r2SCAN run on GaAl₆BN₈ (F4̄3m) finished: lowest optical phonon at the zone centre (negative if imaginary) = 204.1 cm⁻¹, mean lattice thermal conductivity at 300 K = 28.15 W/(m K), mean lattice thermal conductivity at 300 K with a single isotope of each element = 28.64 W/(m K)